formula	space group	functional	Sommerfeld constant γ [mJ/(mol K²)]
Sc4Pd3Cu	P4/mmm	PBEsol with the coupling to phonons	15.17